First-principles data

When TaTiFe (Imma) is calculated with DFT-r2SCAN, the unit-cell volume is 180.4 Å³, the number of formula units Z is 4 and the volume per atom is 15.03 Å³. We ran OFR2 on FeCo2 (P4/mmm) and found that its conventional cell volume (Z = 2) is 66.06 Å³.